[r2SCAN+rVV10] FeSn2C6N6 (P-3), 57Fe Mössbauer effect: Fe Mössbauer isomer shift with respect to α-iron = -0.24 mm/s, quadrupolar splitting for Fe = -0.13 mm/s, electric field gradient V_zz at Fe = -0.78 ×10²¹ V/m², η_Q(Fe) = 0.00
[r2SCAN+rVV10] C26H40FeN2O2 (P-1), 57Fe Mössbauer effect: Fe Mössbauer isomer shift with respect to α-iron = 0.44 mm/s, quadrupolar splitting for Fe = 2.12 mm/s, electric field gradient V_zz at Fe = 12.7 ×10²¹ V/m², η_Q(Fe) = 0.04
[DFT (r2SCAN)] FePSe (P21/c), 57Fe Mössbauer effect: Fe Mössbauer isomer shift with respect to α-iron = 0.16 mm/s, quadrupolar splitting for Fe = 0.93 mm/s, electric field gradient V_zz at Fe = 5.31 ×10²¹ V/m², η_Q(Fe) = 0.56